With r²SCAN, we obtain for Ag3MgZn2 (Cmmm) a shear modulus of 31.0 GPa, a Young's modulus of 83.6 GPa, a Poisson ratio of 0.35, a density of 8.16 g/cm³, a hydrostatic bulk modulus of 91.8 GPa and a universal anisotropy index of 4.9. Calculations on anti-Ruddlesden–Popper As2Ca4O (I4/mmm) with r²SCAN yield a shear modulus of 45.9 GPa, a Young's modulus of 111 GPa, a Poisson ratio of 0.20, a density of 3.42 g/cm³, a hydrostatic bulk modulus of 62.4 GPa and a universal anisotropy index of 0.08. With r2SCAN+rVV10, we obtain for 6R-TaSe2 (R3m) a shear modulus of 30.9 GPa, a Young's modulus of 75.7 GPa, a Poisson ratio of 0.22, a density of 8.49 g/cm³, a hydrostatic bulk modulus of 36.7 GPa and a universal anisotropy index of 3.6. In experiments on TaSe2 (phase not stated), the bulk modulus is 44 GPa. In experiments on TaSe2 (α), the density is 8.6 g/cm³. Calculations on Ba2Ga5Ir2 (P4/mmm) with r²SCAN yield a shear modulus of 27.3 GPa, a Young's modulus of 70.9 GPa, a Poisson ratio of 0.30, a density of 7.15 g/cm³, a hydrostatic bulk modulus of 52.6 GPa and a universal anisotropy index of 4.5. Calculations on CdCr4Se8 (F-43m) with r²SCAN yield a shear modulus of 20 GPa and a Young's modulus of 53 GPa. With r2SCAN+rVV10, we obtain for CsDyCdSe3 (Cmcm) a shear modulus of 18 GPa and a Young's modulus of 45 GPa. Calculations on GePd4Sn3 (Pm) with r²SCAN yield a shear modulus of 39.5 GPa, a Young's modulus of 106 GPa, a Poisson ratio of 0.35, a density of 9.50 g/cm³, a hydrostatic bulk modulus of 114 GPa and a universal anisotropy index of 2.5. Calculations on BaGa12O19 (P63mc) with r²SCAN yield a shear modulus of 87.1 GPa, a Young's modulus of 226 GPa, a Poisson ratio of 0.30, a density of 6.31 g/cm³, a hydrostatic bulk modulus of 182 GPa and a universal anisotropy index of 0.21. Calculations on Ca2Ir3Sn (R-3m) with r²SCAN yield a shear modulus of 55.2 GPa, a Young's modulus of 147 GPa, a Poisson ratio of 0.33, a density of 11.2 g/cm³, a hydrostatic bulk modulus of 144 GPa and a universal anisotropy index of 0.41. With r2SCAN+rVV10, we obtain for AgPdSbSe3 (P212121) a shear modulus of 12.1 GPa, a Young's modulus of 32.8 GPa, a Poisson ratio of 0.35, a density of 6.71 g/cm³, a hydrostatic bulk modulus of 36.0 GPa and a universal anisotropy index of 2.0. Calculations on In12La3Sc (P4/mmm) with r²SCAN yield a shear modulus of 28.7 GPa, a Young's modulus of 73.5 GPa, a Poisson ratio of 0.28, a density of 7.33 g/cm³, a hydrostatic bulk modulus of 56.0 GPa and a universal anisotropy index of 0.07. Calculations on B2CrFe (Amm2) with r²SCAN yield a shear modulus of 206 GPa, a Young's modulus of 498 GPa, a Poisson ratio of 0.21, a density of 6.54 g/cm³, a hydrostatic bulk modulus of 283 GPa and a universal anisotropy index of 0.10. With r2SCAN+U, we obtain for beta-NiO4U a shear modulus of 63.7 GPa, a Young's modulus of 163 GPa, a Poisson ratio of 0.28, a density of 8.24 g/cm³, a hydrostatic bulk modulus of 120 GPa and a universal anisotropy index of 2.2. With r²SCAN, we obtain for Li2CaGeSe4 (I-42m) a shear modulus of 18 GPa and a Young's modulus of 47 GPa. Calculations on EuRbS2 (R-3m) with r2SCAN+rVV10 yield a shear modulus of 23.6 GPa, a Young's modulus of 59.3 GPa, a Poisson ratio of 0.26, a density of 4.39 g/cm³, a hydrostatic bulk modulus of 41.1 GPa and a universal anisotropy index of 0.70. With r²SCAN, we obtain for Bi2S6Ta3 (P63/mcm) a shear modulus of 28 GPa and a Young's modulus of 75 GPa. With r²SCAN, we obtain for B4CY2 (Immm) a shear modulus of 133 GPa, a Young's modulus of 314 GPa, a Poisson ratio of 0.18, a density of 4.75 g/cm³, a hydrostatic bulk modulus of 165 GPa and a universal anisotropy index of 0.51. Calculations on H3NaO3Zn (P42bc) with r2SCAN+rVV10 yield a shear modulus of 21 GPa and a Young's modulus of 55 GPa. Calculations on Y2SiS (I41/amd) with r2SCAN+rVV10 yield a shear modulus of 56 GPa and a Young's modulus of 136 GPa. With r²SCAN, we obtain for Ca2O8Pt3 (C2/m) a shear modulus of 44.4 GPa, a Young's modulus of 120 GPa, a Poisson ratio of 0.35, a density of 7.74 g/cm³, a hydrostatic bulk modulus of 128 GPa and a universal anisotropy index of 0.61. Calculations on YPd12In3 (P4/mmm) with r²SCAN yield a shear modulus of 42.4 GPa, a Young's modulus of 116 GPa, a Poisson ratio of 0.37, a density of 10.9 g/cm³, a hydrostatic bulk modulus of 153 GPa and a universal anisotropy index of 2.4. Calculations on Mn2O8Zr3 (P4332) with r2SCAN+U yield a shear modulus of 37 GPa and a Young's modulus of 98 GPa. With r²SCAN, we obtain for Ba5Ho8O21Zn4 (I4/m) a shear modulus of 64.0 GPa, a Young's modulus of 166 GPa, a Poisson ratio of 0.30, a density of 8.12 g/cm³, a hydrostatic bulk modulus of 136 GPa and a universal anisotropy index of 0.60. Calculations on CHCuN7 (P212121) with r2SCAN+rVV10 yield a shear modulus of 16.8 GPa, a Young's modulus of 41.6 GPa, a Poisson ratio of 0.24, a density of 2.47 g/cm³, a hydrostatic bulk modulus of 26.5 GPa and a universal anisotropy index of 0.97. With r²SCAN, we obtain for HfPd2Rh (P4/mmm) a shear modulus of 96.0 GPa, a Young's modulus of 250 GPa, a Poisson ratio of 0.30, a density of 13.2 g/cm³, a hydrostatic bulk modulus of 209 GPa and a universal anisotropy index of 0.35. With r²SCAN, we obtain for B4CKN3 (Pmm2) a shear modulus of 59 GPa and a Young's modulus of 146 GPa. Calculations on O6Si2Ti (C2/c) with r²SCAN yield a shear modulus of 71 GPa and a Young's modulus of 177 GPa. Calculations on As3S6Sc (P21/m) with r2SCAN+rVV10 yield a shear modulus of 15.8 GPa, a Young's modulus of 40.2 GPa, a Poisson ratio of 0.27, a density of 3.57 g/cm³, a hydrostatic bulk modulus of 23.1 GPa and a universal anisotropy index of 4.1. Calculations on LiAgIn2Te4 (P2221) with r²SCAN yield a shear modulus of 13 GPa and a Young's modulus of 34 GPa. With r²SCAN, we obtain for RhNbO4 (I41md) a shear modulus of 89.0 GPa, a Young's modulus of 238 GPa, a Poisson ratio of 0.34, a density of 6.41 g/cm³, a hydrostatic bulk modulus of 240 GPa and a universal anisotropy index of 2.4. Calculations on BNi6Si2 (P-62m) with r²SCAN yield a shear modulus of 86.7 GPa, a Young's modulus of 232 GPa, a Poisson ratio of 0.34, a density of 7.73 g/cm³, a hydrostatic bulk modulus of 231 GPa and a universal anisotropy index of 1.9. Calculations on Rb2Se3Th (C2/m) with r2SCAN+rVV10 yield a shear modulus of 17 GPa and a Young's modulus of 44 GPa.